{"compound": "Mo2Nb3Ti2", "space_group": "#12", "method": "r2SCAN", "energy width ΔE of the hyperbolic window [eV]": 0.00, "mean interband ε″ (800–2500 nm)": 61}
{"compound": "La3PdAg3", "space_group": "Imm2", "method": "r2SCAN", "energy width ΔE of the hyperbolic window [eV]": 0.00, "mean interband ε″ (800–2500 nm)": 38}